First-principles data

PBE gives Se2 Sn1 (space group Pnnm) a net magnetic moment per f.u. of 0.00 Bohr magnetons.
r2SCAN+rVV10 gives HgNiF6 (space group R-3) a magnetic moment of 0.00 μB/formula unit.
r2SCAN+U predicts that Cr2 O5 Ti1 (space group C2/c) has a net magnetic moment per f.u. of 0.00 Bohr magnetons.
r²SCAN predicts that As4 Ta5 (space group I4/m) has a net magnetic moment per f.u. of 0.00 Bohr magnetons.
r2SCAN+rVV10 gives rhombohedral AgBiSe2 (space group R-3m) a total magnetic moment of 0.00 μB per formula unit.
r2SCAN+U predicts that Cr1 O24 P6 Sn2 Ti3 (space group R3) has a net magnetic moment of 4.00 μB per formula unit.
r²SCAN predicts that Cr2 Ni1 Rh6 (space group Fmmm) has a total spin moment of 1.95 μB per formula unit.
HSE06 gives Co3 Ga3 Hf2 Ni3 Zr1 (space group Imm2) (remark: another spin order may be lower) a net magnetic moment of 6.0 μB/formula unit.
r²SCAN gives Al1 O6 Ta2 (space group Cmmm) a magnetic moment of 0.25 μB per formula unit.
r2SCAN+rVV10 gives Mn1 Ra3 S6 Th1 (space group R-3c) a magnetic moment of 0.00 μB/formula unit.
PBE gives VIr2Zn (space group Fm-3m) a magnetic moment of 0.98 μB per formula unit.
r2SCAN+rVV10 predicts that Bi2 Cu1 O5 Pb1 (space group P-4) (remark: the magnetic order is undecided) has a total spin moment of 0.01 μB/formula unit.
r2SCAN+U predicts that La2 Mo1 O6 (space group I41/acd) has a net magnetic moment of 0.00 μB per formula unit.
r2SCAN+rVV10 predicts that As1 Cs2 P2 (space group Fmmm) has a total magnetic moment of 0.00 μB/formula unit.
r2SCAN+D4 predicts that δ-AlO(OH) (space group Pmn21) has a net moment of 0.00 μB/formula unit.
r²SCAN gives CaSn6Os2F6 (space group Fm-3m) a magnetic moment per formula unit of 0.00 μB.
r²SCAN gives As1 Hf1 Rb1 Se1 (space group P4/nmm) a net magnetic moment per f.u. of 0.00 Bohr magnetons.
r²SCAN gives anti-Ruddlesden–Popper Ca4As2O (space group I4/mmm) a total magnetic moment of 0.00 μB/formula unit.
r²SCAN predicts that Ni3 O7 Pt2 (space group P-1) has a total magnetic moment of 0.00 μB per formula unit.
r2SCAN+rVV10 predicts that wurtzite MgTe has a net magnetic moment of 0.00 μB/formula unit.
r²SCAN gives Na2LiSn2 (space group I41/a) a net moment per formula unit of 0.00 μB.
r²SCAN predicts that CoNb4Se8 (space group P63/mmc) has a net moment per formula unit of 0.00 μB.
r²SCAN gives LaGaAlH (space group I41md) a magnetic moment of 0.00 μB/formula unit.
r²SCAN gives Bi1 Mo2 O8 Tl1 (space group Ima2) a net magnetic moment of 0.00 μB per formula unit.